First-principles data

Q: What does r2SCAN give for Ba3Ag4Ga2 in C2/m?
A: The mean Bader atomic volume of barium is 29.5 Å³, the mean Bader atomic volume of silver is 30.4 Å³ and the mean Bader atomic volume of gallium is 28.7 Å³.

Q: What does r2SCAN+U give for La2PuO6 in Immm?
A: The mean Bader atomic volume of lanthanum is 17.7 Å³, the mean Bader atomic volume of plutonium is 13.8 Å³ and the mean Bader atomic volume of oxygen is 13.1 Å³.